First-principles data

With r2SCAN+rVV10, we obtain for Tl$_{2}$AgU$_{2}$Se$_{6}$ (space group C2/m) an E$_{hull}$ of 49 meV atom⁻¹, a cohesive energy of the solid of 4.26 eV/atom, a D(E$_{F}$) of 0.15 per eV per atom, a band value of the electronic specific heat coefficient of 4.0 mJ/(mol K²), a crystallographic density D$_{x}$ of 7.36 g/cc and a heat of formation with spin-orbit effects included of -0.969 eV/atom.
Calculations on Ti$_{3}$RhPd$_{2}$ (space group Pmmm) with r²SCAN yield an E$_{hull}$ of 53 meV atom⁻¹, a cohesive energy of the solid of 5.22 eV/atom, a D(E$_{F}$) of 0.86 per eV per atom, a band value of the electronic specific heat coefficient of 12.12 mJ/(mol K²) and a crystallographic density D$_{x}$ of 8.36 g/cc.
Calculations on MgWRh2 (space group P4/mmm) with r²SCAN yield an E$_{hull}$ of 51 meV atom⁻¹, a cohesive energy of the solid of 5.47 eV/atom, a D(E$_{F}$) of 0.55 per eV per atom, a band value of the electronic specific heat coefficient of 5.16 mJ/(mol K²), a crystallographic density D$_{x}$ of 11.65 g/cc and a heat of formation with spin-orbit effects included of -0.324 eV/atom.
With r²SCAN, we obtain for Mg$_{4}$Pt$_{4}$Si$_{3}$ (space group C2/c) an E$_{hull}$ of 0.0 meV atom⁻¹, a cohesive energy of the solid of 4.80 eV/atom, a D(E$_{F}$) of 0.18 per eV per atom, a band value of the electronic specific heat coefficient of 4.7 mJ/(mol K²), a crystallographic density D$_{x}$ of 8.64 g/cc and a heat of formation with spin-orbit effects included of -0.826 eV/atom.
With r²SCAN, we obtain for Ru2IrGa3 (space group P4/mmm) an E$_{hull}$ of 20 meV atom⁻¹, a cohesive energy of the solid of 5.10 eV/atom, a D(E$_{F}$) of 0.58 per eV per atom, a band value of the electronic specific heat coefficient of 8.28 mJ/(mol K²), a crystallographic density D$_{x}$ of 12.32 g/cc and a heat of formation with spin-orbit effects included of -0.387 eV/atom.
Calculations on YMg$_{3}$Pd$_{2}$ (space group Immm) with r²SCAN yield an E$_{hull}$ of 71 meV atom⁻¹, a cohesive energy of the solid of 3.45 eV/atom, a D(E$_{F}$) of 0.46 per eV per atom, a band value of the electronic specific heat coefficient of 6.42 mJ/(mol K²) and a crystallographic density D$_{x}$ of 5.01 g/cc.
With r²SCAN, we obtain for Al$_{6}$C$_{3}$N$_{2}$ (space group R$\bar{3}$m) an E$_{hull}$ of 101 meV atom⁻¹, a cohesive energy of the solid of 5.54 eV/atom, a D(E$_{F}$) of 0.05 per eV per atom, a band value of the electronic specific heat coefficient of 1.3 mJ/(mol K²) and a crystallographic density D$_{x}$ of 3.04 g/cc. As measured, it has a density of 3.076 g/cm³ (X-ray density, X-ray diffraction).
With r²SCAN, we obtain for Pt$_{14}$AgSb (space group Cmmm) an E$_{hull}$ of 43 meV atom⁻¹, a cohesive energy of the solid of 5.34 eV/atom, a D(E$_{F}$) of 0.91 per eV per atom, a band value of the electronic specific heat coefficient of 34.4 mJ/(mol K²), a crystallographic density D$_{x}$ of 19.38 g/cc and a heat of formation with spin-orbit effects included of -0.015 eV/atom.
With r²SCAN, we obtain for YMnCo$_{3}$B (space group P6/mmm) an E$_{hull}$ of 57 meV atom⁻¹, a cohesive energy of the solid of 4.88 eV/atom, a D(E$_{F}$) of 0.61 per eV per atom, a band value of the electronic specific heat coefficient of 8.64 mJ/(mol K²) and a crystallographic density D$_{x}$ of 7.09 g/cc.
With r²SCAN, we obtain for Sc$_{3}$Pd (space group Pnma) an E$_{hull}$ of 35 meV atom⁻¹, a cohesive energy of the solid of 4.51 eV/atom, a D(E$_{F}$) of 1.18 per eV per atom, a band value of the electronic specific heat coefficient of 11.16 mJ/(mol K²) and a crystallographic density D$_{x}$ of 4.60 g/cc.
Calculations on BaMg$_{3}$Rh (space group Pm$\bar{3}$m) with r²SCAN yield an E$_{hull}$ of 10 meV atom⁻¹, a cohesive energy of the solid of 2.80 eV/atom, a D(E$_{F}$) of 0.59 per eV per atom, a band value of the electronic specific heat coefficient of 6.90 mJ/(mol K²) and a crystallographic density D$_{x}$ of 3.85 g/cc.
Calculations on K8SrTe6 (space group I-42m) with r2SCAN+rVV10 yield an E$_{hull}$ of 17 meV atom⁻¹, a cohesive energy of the solid of 2.89 eV/atom, a D(E$_{F}$) of 0.26 per eV per atom, a band value of the electronic specific heat coefficient of 9.2 mJ/(mol K²), a crystallographic density D$_{x}$ of 3.46 g/cc and a heat of formation with spin-orbit effects included of -1.258 eV/atom.
Calculations on CeNiAs$_{2}$ (space group I4/mmm) with r²SCAN yield an E$_{hull}$ of 47 meV atom⁻¹, a cohesive energy of the solid of 4.57 eV/atom, a D(E$_{F}$) of 1.00 per eV per atom, a band value of the electronic specific heat coefficient of 9.48 mJ/(mol K²) and a crystallographic density D$_{x}$ of 7.49 g/cc.
With r²SCAN, we obtain for LaIrGeSi2 (space group I4mm) an E$_{hull}$ of 0.0 meV atom⁻¹, a cohesive energy of the solid of 5.72 eV/atom, a D(E$_{F}$) of 0.28 per eV per atom, a band value of the electronic specific heat coefficient of 3.35 mJ/(mol K²), a crystallographic density D$_{x}$ of 8.14 g/cc and a heat of formation with spin-orbit effects included of -0.859 eV/atom.
With r²SCAN, we obtain for WCo (space group R$\bar{3}$m) an E$_{hull}$ of 94 meV atom⁻¹, a cohesive energy of the solid of 6.25 eV/atom, a D(E$_{F}$) of 0.75 per eV per atom, a band value of the electronic specific heat coefficient of 3.52 mJ/(mol K²), a crystallographic density D$_{x}$ of 15.64 g/cc and a heat of formation with spin-orbit effects included of 0.104 eV/atom.
With r²SCAN, we obtain for CaCr$_{4}$C$_{4}$ (space group I4/m) an E$_{hull}$ of 11 meV atom⁻¹, a cohesive energy of the solid of 5.24 eV/atom, a D(E$_{F}$) of 0.36 per eV per atom, a band value of the electronic specific heat coefficient of 7.65 mJ/(mol K²) and a crystallographic density D$_{x}$ of 5.06 g/cc.
With r2SCAN+rVV10, we obtain for Ba$_{12}$Pd$_{5}$Pt (space group C2/m) an E$_{hull}$ of 2 meV atom⁻¹, a cohesive energy of the solid of 3.52 eV/atom, a D(E$_{F}$) of 0.45 per eV per atom, a band value of the electronic specific heat coefficient of 18.9 mJ/(mol K²), a crystallographic density D$_{x}$ of 4.89 g/cc and a heat of formation with spin-orbit effects included of -0.447 eV/atom.
With r²SCAN, we obtain for La$_{6}$Ag$_{3}$N$_{2}$ (space group I4/mmm) an E$_{hull}$ of 81 meV atom⁻¹, a cohesive energy of the solid of 4.44 eV/atom, a D(E$_{F}$) of 0.98 per eV per atom, a band value of the electronic specific heat coefficient of 25.5 mJ/(mol K²) and a crystallographic density D$_{x}$ of 6.44 g/cc.
Calculations on RuAgZn$_{2}$ (space group P4/mmm) with r²SCAN yield an E$_{hull}$ of 62 meV atom⁻¹, a cohesive energy of the solid of 3.08 eV/atom, a D(E$_{F}$) of 0.35 per eV per atom, a band value of the electronic specific heat coefficient of 3.32 mJ/(mol K²) and a crystallographic density D$_{x}$ of 9.96 g/cc.
With r²SCAN, we obtain for BiMn$_{2}$Se$_{4}$ (space group Cmcm) an E$_{hull}$ of 52 meV atom⁻¹, a cohesive energy of the solid of 3.34 eV/atom, a D(E$_{F}$) of 0.29 per eV per atom, a band value of the electronic specific heat coefficient of 4.83 mJ/(mol K²), a crystallographic density D$_{x}$ of 6.66 g/cc and a heat of formation with spin-orbit effects included of -0.613 eV/atom.
With r²SCAN, we obtain for W2MnFe5B2 (space group P4/mbm) an E$_{hull}$ of 179 meV atom⁻¹, a cohesive energy of the solid of 5.52 eV/atom, a D(E$_{F}$) of 0.65 per eV per atom, a band value of the electronic specific heat coefficient of 15.2 mJ/(mol K²), a crystallographic density D$_{x}$ of 11.33 g/cc and a heat of formation with spin-orbit effects included of -0.030 eV/atom.
Calculations on LaSc$_{5}$Zn$_{4}$ (space group P4/mmm) with r²SCAN yield an E$_{hull}$ of 32 meV atom⁻¹, a cohesive energy of the solid of 3.30 eV/atom, a D(E$_{F}$) of 0.89 per eV per atom, a band value of the electronic specific heat coefficient of 21.0 mJ/(mol K²) and a crystallographic density D$_{x}$ of 4.97 g/cc.
Calculations on La3Fe4Ga4 (space group I-43m) with r²SCAN yield an E$_{hull}$ of 159 meV atom⁻¹, a cohesive energy of the solid of 4.12 eV/atom, a D(E$_{F}$) of 0.47 per eV per atom, a band value of the electronic specific heat coefficient of 12.2 mJ/(mol K²) and a crystallographic density D$_{x}$ of 6.74 g/cc.
Calculations on Ce$_{2}$AmO$_{6}$ (space group P$\bar{3}$m1) with r²SCAN yield an E$_{hull}$ of 11 meV atom⁻¹, a cohesive energy of the solid of 6.53 eV/atom, a D(E$_{F}$) of 0.25 per eV per atom, a band value of the electronic specific heat coefficient of 5.31 mJ/(mol K²), a crystallographic density D$_{x}$ of 8.61 g/cc and a heat of formation with spin-orbit effects included of -3.544 eV/atom.